Calculated properties

1. Br₆Cs₂KTi (Immm): r2SCAN+U+rVV10 shifted to the HSE06 gap 589 nm absorption coefficient due to k-conserving transitions 0.00 per μm, photovoltaic efficiency limit of a 0.5 μm film from direct optical transitions 1.4 %
2. Ca5SbP2 (I4/mcm): r2SCAN+rVV10 shifted to the HSE06 gap 589 nm absorption coefficient due to k-conserving transitions 16 per μm